## rhombohedral MgAgF3 in R-3c
HSE06 results
total spin moment: 0.00 μB per formula unit

## monoclinic MnB2O4 in C2
r2SCAN+U results
total spin moment: 0.00 μB per formula unit

## rhombohedral SbTeI in R-3
HSE06+D3 results
total spin moment: 0.00 μB per formula unit

## orthorhombic KSbTeO6 in Imma
r2SCAN results
total spin moment: 0.00 μB per formula unit

## triclinic MnK2Si3O8 in P1
r2SCAN+U results
total spin moment: 5.00 μB per formula unit

## cubic FeHfSb in F-43m
PBE results
total spin moment: 1.00 μB per formula unit

## ZrMnGe2 in P4/nmm
HISS results
remark: other calculations of this phase find no net moment
total spin moment: 3.89 μB per formula unit

## K2AgSbS3 in Cm
HSE06 results
total spin moment: 0.00 μB per formula unit